Calculated properties

With DD-r2SCANH with spin-orbit coupling, we obtain for CsK2AuO2 in Pnma a calculated band gap Eg of 4.6 eV.
Calculations on SrPb₃Se₄ in Pm-3m, No. 221 with r2SCAN+rVV10 yield a D_calc of 7.26 g cm⁻³, an E_compound − E_competing phases of -2 meV/atom and an E_coh per atom of 3.86 eV atom⁻¹.
With r2SCAN, on the structure from r2SCAN, we obtain for K₂Ti₆O₁₃ in C2/m, No. 12 an optical relative permittivity at the r²SCAN level of 3.97.
Calculations on Y₃Ge₅ in P-62m, No. 189 with linear response in PBEsol yield an electron-phonon interaction constant λ of 0.60.
With HSE06, we obtain for CaBi2Cl2 in P-3m1 a calculated band gap Eg of 0.8 eV.
With PET-OMat-S (machine-learned potential), we obtain for ordered Hg₀.₅Zn₀.₅S in P6₃mc, No. 186 (remark: without LO-TO splitting) a highest Γ-point phonon frequency of 312 cm^-1.
Calculations on ordered ZnS₀.₅Te₀.₅ in P3m1, No. 156 ((0001) in-plane biaxial strain of -3%, no out-of-plane cell relaxation) with HSE06@PBE yield a calculated band gap Eg of 1.1 eV. Measurements on unstrained ZnS0.5Te0.5 (alloy) find a band gap of 2.36 eV.
Calculations on Y₂MgZn₂ in Cmmm, No. 65 with PBE yield a D_calc of 4.72 g cm⁻³, an E_compound − E_competing phases of 31 meV/atom, an E_coh per atom of 2.71 eV atom⁻¹ and a density of states at the Fermi level of 1.05 per eV per atom.
Calculations on ordered Nb₀.₇₅Ta₀.₂₅N in P-6m2, No. 187 with PBEsol yield a calculated band gap Eg of 0.0 eV.
Calculations on rock-salt BaTe in Fm-3m (+1.5% uniaxial strain along [110]) with LDA yield a calculated band gap Eg of 1.7 eV.
Calculations on 3C-SiC (-1.2% biaxial strain parallel to (001)) with HSE06@PBE yield a calculated Eg^dir of 5.761 eV. Experimentally, unstrained SiC (cubic, F-43m) has a smallest direct gap of 6.0 eV (300 K).
With revTPSS, we obtain for CoNi₃Al₄ in Im-3m, No. 229 a calculated band gap Eg of 0.0 eV.
Calculations on CuZnO₂ in P-4m2, No. 115 with LDA yield a magnetic moment of 0.2 μB/atom.
With r2SCAN, we obtain for LaScGe3 in P63/mmc a ΔEf of -0.8 eV atom⁻¹.
Calculations on Ta₅O₁₁ in P-4m2, No. 115 with r2SCAN+rVV10 yield a D_calc of 8.80 g cm⁻³, an E_compound − E_competing phases of 94 meV/atom, an E_coh per atom of 7.49 eV atom⁻¹ and a density of states at the Fermi level of 0.14 per eV per atom.
Calculations on BAlP₂ in P3m1, No. 156 with mBJ yield a calculated band gap Eg of 1.1 eV.
Calculations on AgTiTe2 in P-3m1 with optB86b-vdW yield a ΔEf of -0.4 eV atom⁻¹.
With r2SCAN, we obtain for K₃PrS₃ in R3c, No. 161 a D_calc of 3.00 g cm⁻³.
Calculations on LaSn in Cmcm, No. 63 with PBE yield a D_calc of 6.63 g cm⁻³, an E_compound − E_competing phases of -30 meV/atom, an E_coh per atom of 4.51 eV atom⁻¹ and a density of states at the Fermi level of 0.76 per eV per atom.
With HSE06@PBE, we obtain for GaN (-0.75% biaxial strain parallel to (0001)) a calculated Eg^dir of 3.247 eV. Experimentally, unstrained GaN (wurtzite, P63mc) has a band gap of 3.4 eV (at Γ).
Calculations on Cu₂ZnGeS₄ in P-42m, No. 111 with r2SCAN yield a D_calc of 4.41 g cm⁻³, an E_compound − E_competing phases of 14 meV/atom and an E_coh per atom of 3.67 eV atom⁻¹. In the lab, Cu2ZnGeS4 (tetragonal) shows a density of 4.3561 g/cm³ (from lattice parameters, X-ray).
With PET-OMAD-S (machine-learned potential), we obtain for WGeSi in I4mm, No. 107 a B0 of 200 GPa.
Calculations on Sr2UN3Br in P21/c with r2SCAN yield a magnetic moment of 0.0 μB/atom.
With r2SCAN+rVV10, we obtain for Hg₂UO₄ in R-3m, No. 166 a B0 of 108 GPa.